Crystal  Symmetry  Method  Result
Cs2PbBr2Cl4  I4/mmm  r²SCAN+rVV10  cell volume 585.5 Å³; number of formula units Z 2
Hf2FeCo2  No. 71  r²SCAN  cell volume 151.5 Å³; number of formula units Z 2
Ta3C2N  No. 164  r²SCAN  cell volume 65.82 Å³; number of formula units Z 1
CsK3Cl4  No. 65  HSE  cell volume 558.7 Å³; number of atoms in the cell 16
Fe2Ir  No. 12  PET-OMat-S (machine-learned potential)  cell volume 152.4 Å³; number of atoms in the cell 12; volume per atom 12.70 Å³
MnGa3  No. 136  GGA-PBEsol  cell volume 254.8 Å³; number of formula units Z 4
ScVO4  No. 4  r²SCAN  cell volume (Z = 2) 123.8 Å³
CaAu3Sn2  No. 12  r²SCAN  cell volume (Z = 4) 530.6 Å³
Ta4Mo  No. 166  EAM (force field)  cell volume (hexagonal axes, 15 atoms) 262.1 Å³; volume per atom 17.47 Å³
Mg3Sr  No. 225  optB88-vdW  cell volume (16 atoms) 448.4 Å³; volume per atom 28.02 Å³
MgZn2Se3  Cc  r²SCANh  cell volume (Z = 4) 572.6 Å³
LaAl2Si2  No. 164  r²SCAN  cell volume (Z = 1) 108.9 Å³; volume per atom 21.78 Å³